{"formula": "TaSe2", "sg": "R-3m, No. 166", "xc": "r²SCAN+rVV10", "principal component of the electric field gradient at the tantalum site [×10²¹ V/m²]": -17.8, "Ta-site field-gradient asymmetry parameter": 0.00, "modulus of the tantalum nuclear quadrupole coupling e²Qq/h [MHz]": 1365, "maximum tantalum nuclear quadrupole resonance (NQR) frequency [MHz]": 292}
{"formula": "IrMg8Ge2", "sg": "C2/m, No. 12", "xc": "r²SCAN", "principal component of the electric field gradient at the germanium site [×10²¹ V/m²]": -1.31, "modulus of the germanium nuclear quadrupole coupling e²Qq/h [MHz]": 6.22, "maximum germanium nuclear quadrupole resonance (NQR) frequency [MHz]": 1.03}
{"formula": "InNb6Sb", "sg": "Pm-3, No. 200", "xc": "r²SCAN", "principal component of the electric field gradient at the niobium site [×10²¹ V/m²]": 5.42, "Nb-site field-gradient asymmetry parameter": 0.49, "modulus of the niobium nuclear quadrupole coupling e²Qq/h [MHz]": 41.9, "maximum niobium nuclear quadrupole resonance (NQR) frequency [MHz]": 6.85, "principal component of the electric field gradient at the indium site [×10²¹ V/m²]": 0.00, "principal component of the electric field gradient at the antimony site [×10²¹ V/m²]": 0.00}
{"formula": "Ca3NiAg", "sg": "P21/m", "xc": "r²SCAN", "principal component of the electric field gradient at the nickel site [×10²¹ V/m²]": 1.27, "Ni-site field-gradient asymmetry parameter": 0.36, "modulus of the nickel nuclear quadrupole coupling e²Qq/h [MHz]": 4.99, "maximum nickel nuclear quadrupole resonance (NQR) frequency [MHz]": 2.55, "principal component of the electric field gradient at the silver site [×10²¹ V/m²]": -3.48, "Ag-site field-gradient asymmetry parameter": 0.37}
{"formula": "ScCd3Rb2F12", "sg": "R-3m, No. 166", "xc": "r²SCAN", "principal component of the electric field gradient at the scandium site [×10²¹ V/m²]": 0.80, "Sc-site field-gradient asymmetry parameter": 0.00, "modulus of the scandium nuclear quadrupole coupling e²Qq/h [MHz]": 4.27, "maximum scandium nuclear quadrupole resonance (NQR) frequency [MHz]": 0.916}
{"formula": "In2IrSr", "sg": "Cmcm, No. 63", "xc": "r²SCAN", "principal component of the electric field gradient at the strontium site [×10²¹ V/m²]": -6.96, "Sr-site field-gradient asymmetry parameter": 0.92, "modulus of the strontium nuclear quadrupole coupling e²Qq/h [MHz]": 51.3, "maximum strontium nuclear quadrupole resonance (NQR) frequency [MHz]": 7.94, "principal component of the electric field gradient at the indium site [×10²¹ V/m²]": 10.9, "In-site field-gradient asymmetry parameter": 0.21}
{"formula": "Ga2ZnCuY", "sg": "I-4m2, No. 119", "xc": "r²SCAN", "principal component of the electric field gradient at the yttrium site [×10²¹ V/m²]": 3.01, "Y-site field-gradient asymmetry parameter": 0.00, "principal component of the electric field gradient at the copper site [×10²¹ V/m²]": -1.06, "Cu-site field-gradient asymmetry parameter": 0.00, "modulus of the copper nuclear quadrupole coupling e²Qq/h [MHz]": 5.65, "maximum copper nuclear quadrupole resonance (NQR) frequency [MHz]": 2.82}
{"formula": "FeIr5", "sg": "P2/m", "xc": "r²SCAN", "principal component of the electric field gradient at the iron site [×10²¹ V/m²]": -1.93}
{"formula": "Mo2ScO7F", "sg": "P2/c, No. 13", "xc": "r²SCAN", "principal component of the electric field gradient at the scandium site [×10²¹ V/m²]": -1.06, "Sc-site field-gradient asymmetry parameter": 0.85, "modulus of the scandium nuclear quadrupole coupling e²Qq/h [MHz]": 5.65, "maximum scandium nuclear quadrupole resonance (NQR) frequency [MHz]": 1.12, "principal component of the electric field gradient at the molybdenum site [×10²¹ V/m²]": -10.3, "Mo-site field-gradient asymmetry parameter": 0.75}
{"formula": "Al3Rh2NiHf3", "sg": "P-62m, No. 189", "xc": "r²SCAN", "principal component of the electric field gradient at the hafnium site [×10²¹ V/m²]": 13.5, "Hf-site field-gradient asymmetry parameter": 0.18, "modulus of the hafnium nuclear quadrupole coupling e²Qq/h [MHz]": 1096, "maximum hafnium nuclear quadrupole resonance (NQR) frequency [MHz]": 234, "principal component of the electric field gradient at the nickel site [×10²¹ V/m²]": 3.56, "Ni-site field-gradient asymmetry parameter": 0.00}
{"formula": "V6CrCo", "sg": "Pm-3", "xc": "r²SCAN", "principal component of the electric field gradient at the vanadium site [×10²¹ V/m²]": 4.98, "V-site field-gradient asymmetry parameter": 0.26, "modulus of the vanadium nuclear quadrupole coupling e²Qq/h [MHz]": 6.27, "maximum vanadium nuclear quadrupole resonance (NQR) frequency [MHz]": 1.33, "principal component of the electric field gradient at the chromium site [×10²¹ V/m²]": 0.15, "Cr-site field-gradient asymmetry parameter": 0.16}
{"formula": "Cs3AcBi2Te6", "sg": "C2/m", "xc": "r²SCAN+rVV10", "principal component of the electric field gradient at the bismuth site [×10²¹ V/m²]": -3.22, "Bi-site field-gradient asymmetry parameter": 0.06, "modulus of the bismuth nuclear quadrupole coupling e²Qq/h [MHz]": 32.9, "maximum bismuth nuclear quadrupole resonance (NQR) frequency [MHz]": 5.48, "principal component of the electric field gradient at the actinium site [×10²¹ V/m²]": 9.12, "Ac-site field-gradient asymmetry parameter": 0.15}
{"formula": "V4CN", "sg": "P2_1/c, No. 14", "xc": "r²SCAN", "principal component of the electric field gradient at the carbon site [×10²¹ V/m²]": -0.47, "C-site field-gradient asymmetry parameter": 0.62, "principal component of the electric field gradient at the nitrogen site [×10²¹ V/m²]": -0.79, "N-site field-gradient asymmetry parameter": 0.57, "modulus of the nitrogen nuclear quadrupole coupling e²Qq/h [MHz]": 0.388, "maximum nitrogen nuclear quadrupole resonance (NQR) frequency [MHz]": 0.346}
{"formula": "Pd2MgAs", "sg": "Pnma, No. 62", "xc": "r²SCAN", "principal component of the electric field gradient at the magnesium site [×10²¹ V/m²]": 0.96, "Mg-site field-gradient asymmetry parameter": 0.47, "modulus of the magnesium nuclear quadrupole coupling e²Qq/h [MHz]": 4.60, "maximum magnesium nuclear quadrupole resonance (NQR) frequency [MHz]": 1.33, "principal component of the electric field gradient at the arsenic site [×10²¹ V/m²]": 7.86, "As-site field-gradient asymmetry parameter": 0.98}
{"formula": "SrTi2O5", "sg": "Cmcm", "xc": "r²SCAN", "principal component of the electric field gradient at the strontium site [×10²¹ V/m²]": -12.1, "Sr-site field-gradient asymmetry parameter": 0.63, "modulus of the strontium nuclear quadrupole coupling e²Qq/h [MHz]": 88.9, "maximum strontium nuclear quadrupole resonance (NQR) frequency [MHz]": 14.3, "principal component of the electric field gradient at the titanium site [×10²¹ V/m²]": -1.75, "Ti-site field-gradient asymmetry parameter": 0.97}
{"formula": "Ca3ZnIn3Ge2", "sg": "P-62m", "xc": "r²SCAN", "principal component of the electric field gradient at the germanium site [×10²¹ V/m²]": -13.9, "Ge-site field-gradient asymmetry parameter": 0.00, "modulus of the germanium nuclear quadrupole coupling e²Qq/h [MHz]": 65.8, "maximum germanium nuclear quadrupole resonance (NQR) frequency [MHz]": 11.0}
{"formula": "FeCrV2", "sg": "P4/mmm, No. 123", "xc": "r²SCAN", "principal component of the electric field gradient at the vanadium site [×10²¹ V/m²]": 0.53, "V-site field-gradient asymmetry parameter": 0.00, "modulus of the vanadium nuclear quadrupole coupling e²Qq/h [MHz]": 0.668, "maximum vanadium nuclear quadrupole resonance (NQR) frequency [MHz]": 0.143, "principal component of the electric field gradient at the chromium site [×10²¹ V/m²]": 1.81, "Cr-site field-gradient asymmetry parameter": 0.00}
{"formula": "SrMgSbF", "sg": "P4/nmm", "xc": "r²SCAN", "principal component of the electric field gradient at the fluorine site [×10²¹ V/m²]": -1.44, "F-site field-gradient asymmetry parameter": 0.00}
{"formula": "Zr2TiSi2", "sg": "P4/mbm", "xc": "r²SCAN", "principal component of the electric field gradient at the zirconium site [×10²¹ V/m²]": 0.91, "Zr-site field-gradient asymmetry parameter": 0.20, "modulus of the zirconium nuclear quadrupole coupling e²Qq/h [MHz]": 3.85, "maximum zirconium nuclear quadrupole resonance (NQR) frequency [MHz]": 1.15, "principal component of the electric field gradient at the titanium site [×10²¹ V/m²]": 0.41, "Ti-site field-gradient asymmetry parameter": 0.00}
{"formula": "Ir5RhNb2", "sg": "Pbam, No. 55", "xc": "r²SCAN", "principal component of the electric field gradient at the niobium site [×10²¹ V/m²]": 0.37, "Nb-site field-gradient asymmetry parameter": 0.93, "modulus of the niobium nuclear quadrupole coupling e²Qq/h [MHz]": 2.89, "maximum niobium nuclear quadrupole resonance (NQR) frequency [MHz]": 0.446}
{"formula": "AlZn3Y2", "sg": "Fmmm, No. 69", "xc": "r²SCAN", "principal component of the electric field gradient at the aluminum site [×10²¹ V/m²]": 2.19, "Al-site field-gradient asymmetry parameter": 0.05, "modulus of the aluminum nuclear quadrupole coupling e²Qq/h [MHz]": 7.77, "maximum aluminum nuclear quadrupole resonance (NQR) frequency [MHz]": 2.33}
{"formula": "(NH4)2BeF4", "sg": "Pnma", "xc": "r²SCAN+rVV10", "principal component of the electric field gradient at the beryllium site [×10²¹ V/m²]": -0.08, "Be-site field-gradient asymmetry parameter": 0.84, "modulus of the beryllium nuclear quadrupole coupling e²Qq/h [MHz]": 0.103, "maximum beryllium nuclear quadrupole resonance (NQR) frequency [MHz]": 0.057}
{"formula": "U3LiK3S8", "sg": "R-3m, No. 166", "xc": "r²SCAN+rVV10", "principal component of the electric field gradient at the potassium site [×10²¹ V/m²]": -1.67, "K-site field-gradient asymmetry parameter": 0.57, "modulus of the potassium nuclear quadrupole coupling e²Qq/h [MHz]": 2.43, "maximum potassium nuclear quadrupole resonance (NQR) frequency [MHz]": 1.28, "principal component of the electric field gradient at the lithium site [×10²¹ V/m²]": 0.037, "Li-site field-gradient asymmetry parameter": 0.00}
{"formula": "CaSO4·2H2O", "sg": "C2/c, No. 15", "xc": "r²SCAN+rVV10", "principal component of the electric field gradient at the calcium site [×10²¹ V/m²]": 1.45, "Ca-site field-gradient asymmetry parameter": 0.94, "modulus of the calcium nuclear quadrupole coupling e²Qq/h [MHz]": 1.43, "maximum calcium nuclear quadrupole resonance (NQR) frequency [MHz]": 0.277, "principal component of the electric field gradient at the sulfur site [×10²¹ V/m²]": -0.19, "S-site field-gradient asymmetry parameter": 0.99}